compound	space group	functional	result
gallium germanide GaGe	I-4m2	PBE+SOC	conventional cell volume 76.70 Å³; number of formula units Z 2
cadmium zinc telluride CdZnTe2	P3m1	PET-MAD-S 1.6 (machine-learned potential)	conventional cell volume 127.0 Å³; number of formula units Z 1
BeZn2SSe2	P3m1	GGA-PBEsol	conventional cell volume 117.4 Å³; number of atoms in the cell 6
BaAgPO4	I-4	r²SCAN	conventional cell volume 263.0 Å³; number of atoms in the cell 14; volume per atom 18.79 Å³
cesium rubidium indium fluoride Cs2RbInF6	Fm-3m	vdW-DF-cx	conventional cell volume 837.3 Å³; number of atoms in the cell 40
LuMgPt2Bi2 intermetallic	P-4m2	r2SCAN+rVV10	conventional cell volume (Z = 1) 139.1 Å³
GdZnBr4Cl	P4/n	r²SCAN	conventional cell volume (14 atoms) 432.2 Å³
Y2Si2O7	Fd-3m	MACE-MPA-0 (machine-learned potential)	conventional cell volume 916.8 Å³; number of formula units Z 8
HfZr4C4P	I4/mmm	GGA-PBEsol	conventional cell volume 274.5 Å³; number of atoms in the cell 20
LuIr2	Fd-3m	GGA-PBEsol	conventional cell volume (24 atoms) 409.4 Å³
Ca2YZn3 intermetallic	P4/mmm	r²SCAN	conventional cell volume (Z = 1) 142.4 Å³
zirconium titanium arsenide Zr3TiAs4	P3m1	r²SCAN	conventional cell volume 157.5 Å³; number of formula units Z 1
Mg5Mo4Re2O24	P-1	r²SCAN	conventional cell volume 673.8 Å³; number of atoms in the cell 35
BaAg2 intermetallic	P6/mmm	MS2	conventional cell volume (3 atoms) 88.08 Å³; volume per atom 29.36 Å³
Hf2ZrS5Se	Cm	r2SCAN+D3(BJ)	conventional cell volume 414.1 Å³; number of atoms in the cell 18
CuAl intermetallic	P213	r²SCAN	conventional cell volume 106.6 Å³; number of atoms in the cell 8
Ta5W4	I4/mmm	PET-OMAD-S (machine-learned potential)	conventional cell volume 300.9 Å³; number of atoms in the cell 18; volume per atom 16.72 Å³
Mo3WReS9Te	Cm	r2SCAN+D3(BJ)	conventional cell volume (Z = 2) 564.9 Å³
In4PAs2Sb	R3m	DFT-LDA	conventional cell volume (hexagonal axes) 681.6 Å³; number of atoms in the cell 24
orthorhombic MgSiN2	Pna21	PET-OMAD-S (machine-learned potential)	conventional cell volume (Z = 4) 170.8 Å³
Ba2SnSiS6	C2	MACE-MPA-0 (machine-learned potential)	conventional cell volume 564.9 Å³; number of atoms in the cell 20
cesium vanadium fluoride CsVF4	P4/mmm	HSE	conventional cell volume (Z = 1) 104.0 Å³; volume per atom 17.33 Å³
scandium hafnium niobium oxide ScHf2NbO8	I-4	HSE	conventional cell volume (Z = 2) 262.6 Å³
calcium zinc antimonide CaZn3Sb3	P63/m	r2SCAN+rVV10	conventional cell volume 405.3 Å³; number of atoms in the cell 14